First-principles data

ZrWMoO8 (zirconium tungsten molybdate) [No. 156]; r²SCAN and r²SCAN+rVV10; ordinary index of refraction n_o (E ⊥ c) 1.998; n_c 1.850
Ba2InSbSe5 [No. 36]; r2SCAN; refractive index for polarisation parallel to the a-axis 2.987; refractive index n_b (E ∥ b) 2.623; n_c 2.669